DFT results

Within PBEsol, RuPrSi2 (P21/m) (remark: other calculations of this phase find no net moment) is found to have a net moment m per formula unit of 2.06 Bohr magnetons. (H3O)I·H2O (P1) was studied in optB86b-vdW, where its net moment m per formula unit equals 0.00 Bohr magnetons. CoNa4O3 (Cc) was studied in r2SCAN, where its net moment m per formula unit equals 0.00 Bohr magnetons. CoBe2BO3F3 (Cm) was studied in r²SCAN+U+rVV10, where its net moment m per formula unit equals 0.00 Bohr magnetons. Within r²SCAN+U, FeRuO5P (C2/c) is found to have a net moment m per formula unit of 0.00 Bohr magnetons. Na2CsGe2Cl7 (Fmm2) was studied in r2SCAN, where its net moment m per formula unit equals 0.00 Bohr magnetons. Within r2SCAN, Al4Co3Mn (I4/mmm) (remark: the magnetic order is undecided) is found to have a net moment m per formula unit of 0.00 Bohr magnetons. MnO2 (manganese dioxide) (Fd-3m) was studied in r2SCAN (remark: other calculations of this phase find no net moment), where its net moment m per formula unit equals 3.0 Bohr magnetons. Within HSE06, CeLuK2F8 (P4/mmm) (remark: another spin order may be lower) is found to have a net moment m per formula unit of 1.00 Bohr magnetons. PdGd2P2 (P63/mmc) was studied in r2SCAN (remark: the magnetic order is undecided), where its net moment m per formula unit equals 14.21 Bohr magnetons. Within r2SCAN, Np2CuLiO2Se2 (P-4m2) is found to have a net moment m per formula unit of 0.00 Bohr magnetons. Pt6Ir2Co21 (C2/m) was studied in r2SCAN (remark: the magnetic order is undecided), where its net moment m per formula unit equals 44.94 Bohr magnetons. USbSe (P4/nmm) was studied in rVV10+SOC, where its net moment m per formula unit equals 2.23 Bohr magnetons. Within r²SCAN+D4, monoclinic copper(II) fluoride is found to have a net moment m per formula unit of 0.00 Bohr magnetons. Within PBEsol, CsScMnBr6 (P312) (remark: another spin order may be lower) is found to have a net moment m per formula unit of 5.00 Bohr magnetons. GaSc2Te (Cmcm) was studied in r2SCAN, where its net moment m per formula unit equals 0.00 Bohr magnetons. Nb3ZrO6 (R-3) was studied in HSE06, where its net moment m per formula unit equals 0.00 Bohr magnetons. Within PBEsol, Ag3Ti2 (I4/mmm) (remark: another spin order may be lower) is found to have a net moment m per formula unit of 1.30 Bohr magnetons. Sn4AuIr3 (P63/mmc) was studied in r2SCAN, where its net moment m per formula unit equals 0.00 Bohr magnetons. Na2Mn3VO8 (R-3m) was studied in PBEsol (remark: another spin order may be lower), where its net moment m per formula unit equals 10.05 Bohr magnetons. NaAgTe (Pnma) was studied in PBE, where its net moment m per formula unit equals 0.00 Bohr magnetons. Within r2SCAN, Ag3Y (I4/mmm) is found to have a net moment m per formula unit of 0.00 Bohr magnetons. Mn2Fe2CoPd2Ni (Fmmm) was studied in WC (remark: another spin order may be lower), where its net moment m per formula unit equals 14.90 Bohr magnetons. AuHg7Ag16Ge8O32 (P1) was studied in r2SCAN (remark: the magnetic order is undecided), where its net moment m per formula unit equals 1.00 Bohr magnetons.